Computed values

Rb2LaNpO6 [Fm-3m, no. 225]; r2SCAN; formation energy relative to the convex hull: 14 meV per atom; cohesive energy per atom: 5.51 eV/atom; calculated density: 6.17 g/cm3; SOC-corrected formation energy: -2.867 eV/atom
Cs4EuBr6 [R-3c, no. 167]; r²SCAN+rVV10; formation energy relative to the convex hull: 9 meV per atom; cohesive energy per atom: 3.44 eV/atom; calculated density: 4.18 g/cm3
CsBiBrF3 [C2/m]; r2SCAN; formation energy relative to the convex hull: 30 meV per atom; cohesive energy per atom: 3.55 eV/atom; calculated density: 5.41 g/cm3; SOC-corrected formation energy: -2.312 eV/atom
CsTl2In3I6 [C2/m, no. 12]; r²SCAN+rVV10; formation energy relative to the convex hull: 45 meV per atom; cohesive energy per atom: 2.60 eV/atom; calculated density: 5.62 g/cm3; SOC-corrected formation energy: -0.720 eV/atom
K2C6O4Br2·2H2O [P21/c, no. 14]; r²SCAN+rVV10; formation energy relative to the convex hull: 252 meV per atom; cohesive energy per atom: 4.75 eV/atom; calculated density: 2.64 g/cm3
PtTiS4 [P2/m]; r²SCAN+rVV10; formation energy relative to the convex hull: 79 meV per atom; cohesive energy per atom: 4.79 eV/atom; calculated density: 5.32 g/cm3; SOC-corrected formation energy: -0.903 eV/atom
CsIn5S8 [C2/m, no. 12]; r2SCAN; formation energy relative to the convex hull: 1 meV per atom; cohesive energy per atom: 3.49 eV/atom; calculated density: 4.68 g/cm3
Li3Fe2GaO6 [P-3m1, no. 164]; r²SCAN+U; formation energy relative to the convex hull: 32 meV per atom; calculated density: 4.57 g/cm3